Calculated properties

HSE06+SOC gives HfTi2Ni4As4 (Pm) a thermopower S at room temperature (undoped, direction of third-highest electrical conductivity) of -16 uV/K, a thermopower S at 600 K (undoped, direction of third-highest electrical conductivity) of -31 uV/K and a thermopower S at 900 K (undoped, direction of third-highest electrical conductivity) of -37 uV/K.
r2SCAN+SOC gives Ba3ScTe5 (P63/mcm, no. 193) (remark: The undoped crystal's own electrons and holes change the coefficient by 10 μV/K or more up to 10²⁰ per cm³ at 300 K, up to 10²¹ at 600 K and up to 10²¹ at 900 K, and the second set's often at heavier doping and lower temperature too. Those values, of which some even have their sign reversed, hang on the overlap, and on giving electrons and holes the same relaxation time. r2SCAN can close a real gap. HSE06 gives these bands no gap) a Seebeck coefficient S of the undoped material at room temperature of -4 uV/K, a Seebeck coefficient S of the undoped material at 600 K of 0 uV/K and a Seebeck coefficient S of the undoped material at 900 K of 3 uV/K.
r2SCAN+SOC gives Ba8As5F (I-4) (remark: The undoped crystal's own electrons and holes change the coefficient by 10 μV/K or more up to 10¹⁸ per cm³ at 900 K, and the second set's often at heavier doping and lower temperature too. Those values hang on the gap, and on giving electrons and holes the same relaxation time. r2SCAN usually makes a gap too narrow. HSE06 gives these bands a gap of 1.40 eV) an undoped thermopower at 900 K with ∇T along a of -181 uV/K, an intrinsic c-axis thermopower at 600 K of -687 uV/K and an intrinsic c-axis thermopower at 900 K of -525 uV/K.
HSE06+SOC predicts that Cd4Te3Se (R3m, no. 160) has a Seebeck coefficient S of the undoped material at 600 K of -478 uV/K and a Seebeck coefficient S of the undoped material at 900 K of -349 uV/K.